Calculated properties

GaPtPd (space group Pnma, #62) by r2SCAN → cell volume 177.5 Å³, number of atoms in the cell 12
ThNi3Zn2 (space group P6/mmm) by r2SCAN → cell volume (Z = 1) 89.76 Å³
BiIn2AgSe2 (space group I-4m2, #119) by PBEsol → cell volume V 367.6 Å³, number of atoms in the cell 12
AlMg2CuSe4 (space group I-42m, #121) by HSE06 → volume of the unit cell 386.1 Å³, number of formula units Z 2
NaGeP (space group R3m) by SevenNet-l3i5+D3(BJ) (machine-learned potential) → cell volume V (hexagonal axes, 9 atoms) 186.2 Å³
Li6IrO6 (space group R-3) by r2SCAN → cell volume (hexagonal axes) 361.1 Å³, number of formula units Z 3, volume per atom 9.260 Å³
GaNb4Sb2 (space group I4/mcm, #140) by r2SCAN → cell volume (Z = 4) 547.4 Å³
ThK4O4 (space group C2/m, #12) by r2SCAN → cell volume (18 atoms) 375.7 Å³
GeSi4 (space group C2/m, #12) by GFN1-xTB (tight binding) → unit cell volume 449.1 Å³, number of atoms in the cell 20
ZnCu2SiO4 (space group P-3m1, #164) by rigid-ion Morse (force field) → cell volume V (Z = 1) 86.61 Å³, volume per atom 10.83 Å³
Cu2Co2MoNb3 (space group P4mm, #99) by PBEsol → unit cell volume (8 atoms) 112.0 Å³
Hf3GeO8 (space group P2/m) by PBEsol → cell volume (12 atoms) 139.5 Å³
HfZr2GeO8 (space group Pmm2) by PBEsol → unit cell volume 129.6 Å³, number of atoms in the cell 12, volume per atom 10.80 Å³
Sn6CoGd2 (space group Cmmm, #65) by r2SCAN → unit cell volume 440.5 Å³, number of formula units Z 2
FePTe (space group P2_1/c, #14) by PBEsol → volume of the conventional unit cell (12 atoms) 192.9 Å³
RhMn4Sb4 (space group P6_3/mmc, #194) by r2SCAN → unit cell volume 367.0 Å³, number of formula units Z 2
CsIF2 (space group P6_3/mmc, #194) by PBEsol → unit-cell volume (8 atoms) 259.3 Å³
InScS2 (space group R-3m, #166) by r²SCAN+rVV10 → volume of the unit cell (hexagonal axes, 12 atoms) 267.2 Å³
CdZnLa3 (space group Cmcm, #63) by r²SCAN+SOC → unit cell volume 604.2 Å³, number of formula units Z 4, volume per atom 30.21 Å³
NbTaLi2O6 (space group C2, #5) by MACE-MPA-0 (machine-learned potential) → cell volume V 252.9 Å³, number of formula units Z 2
Cd2SSe (space group P3m1) by PW91 → conventional cell volume (4 atoms) 111.5 Å³
Sn4Si7C (space group P3m1) by PET-MAD-S 1.6 (machine-learned potential) → unit-cell volume 278.1 Å³, number of atoms in the cell 12
diamond cubic Si (space group Fd-3m) by Tersoff (force field) → unit-cell volume 160.3 Å³, number of atoms in the cell 8
Zn3W (space group Pm-3m, #221) by r2SCAN → volume of the conventional unit cell (Z = 1) 55.80 Å³, volume per atom 13.95 Å³